{"formula": "TiAl4", "sg": "I4/m, #87", "xc": "MACE-MPA-0 (machine-learned potential)", "unit cell volume [Å³]": 158.7, "number of atoms in the cell": 10, "volume per atom [Å³]": 15.87}
{"formula": "Sc4AlN5", "sg": "Pmn21", "xc": "DFT-r2SCAN", "unit cell volume [Å³]": 893.6, "number of atoms in the cell": 80}
{"formula": "Hf2Zr2C", "sg": "P-3m1, #164", "xc": "rMS-RPBEl", "unit cell volume [Å³]": 95.54, "number of atoms in the cell": 5}
{"formula": "Rb2TeO4", "sg": "I4/mmm, #139", "xc": "SCAN+rVV10", "unit cell volume (14 atoms) [Å³]": 222.1}